DFT results

Q: What does PBEsol give for orthorhombic intermetallic Ni₅Al₆ [Immm, #71] (+2% (001) biaxial strain)?
A: The volume is 12.8 Å³ per atom.

Task: estimate the r2SCAN result for FeSi4P4 [P1] (remark: signs depend on the cell's orientation).
Answer: ions' part of the Pockels coefficient (r22) 0.23 pm/V, ions' part of the Pockels coefficient (r11) 0.18 pm/V, ions' part of the Pockels coefficient (r12) 0.32 pm/V, ions' part of the Pockels coefficient (r32) 0.35 pm/V, ions' part of the Pockels coefficient (r33) 0.12 pm/V and ions' part of the Pockels coefficient (r23) 0.07 pm/V

Q: What does r2SCAN give for monoclinic GeS₂Sc₆Te₃ [C2/m, #12]?
A: The energy of formation is -1.54 eV per atom.

Task: estimate the r2SCAN result for monoclinic Li₂ScIrO₆ (lithium scandium iridium oxide) [P2₁/c, #14].
Answer: energy of formation -1.87 eV per atom

Task: estimate the r²SCAN+U result for triclinic Ti₇W₆O₃₀ (titanium tungsten oxide) [P1, #1].
Answer: elastic constant (C44) 63.8 GPa, elastic constant (C55) 67.8 GPa, elastic constant (C66) 57.3 GPa, elastic constant (C14) 4.0 GPa, elastic constant (C15) -2.9 GPa and elastic constant (C16) 0.9 GPa

Q: What does r2SCAN give for a random substitutional alloy of CdSi(As₁₋ₓPₓ)₂ (x = 0.893) [I-42d, #122]?
A: The mean nearest neighbour distances (Cd–As) is 2.63 Å, the mean nearest neighbour distances (Cd–P) is 2.57 Å, the mean nearest neighbour distances (Si–As) is 2.34 Å and the mean nearest neighbour distances (Si–P) is 2.26 Å.

Q: What does r²SCAN+SOC give for holes in orthorhombic AsBaMgPSr [Cmc2₁, #36]?
A: The Seebeck coefficient at 300 K (doping 1e+18 per cm³) is 476 μV/K, the Seebeck coefficient at 300 K (doping 1e+19 per cm³) is 285 μV/K, the Seebeck coefficient at 300 K (doping 1e+20 per cm³) is 136 μV/K and the Seebeck coefficient at 300 K (doping 1e+21 per cm³) is 42 μV/K.

Task: estimate the HSE06+SOC result for electrons in ScGeF7 [P21/m].
Answer: Seebeck coefficient at 900 K (doping 1e+18 per cm³) -733 μV/K, Seebeck coefficient at 900 K (doping 1e+19 per cm³) -535 μV/K, Seebeck coefficient at 900 K (doping 1e+20 per cm³) -337 μV/K and Seebeck coefficient at 900 K (doping 1e+21 per cm³) -148 μV/K